crystal & space group & theory & electrons per atom (filled shells, Tl 6s) & band centre from the valence band top (filled shells, Tl 6s) [eV] & electrons per atom (filled shells, Tl 6p) & electrons per atom (filled shells, La 5d) & electrons per atom (filled shells, La 4f) & band centre from the valence band top (filled shells, La 4f) [eV] \\
\hline
TlLaSnCl$_6$ & P$\bar{3}$1c & r2SCAN+rVV10 & 2.0 & -3.44 & 0.7 & 1.5 & 0.2 & -2.12 \\